First-principles data

We ran PET-MAD-S 1.6 (machine-learned potential) on Ba4SnBr10 (space group I4/m) and found that its bulk modulus B_0 is 29 GPa.